Computed values

SG4 run on Zn2Cd2MgO5 (No. 22) finished: median optical transition energy = 3.826 eV